| formula | symmetry | method | V/N [A^3/atom] |
|---|---|---|---|
| Li2Mo3N2S4 | Cm | r2SCAN+rVV10 | 13.5 |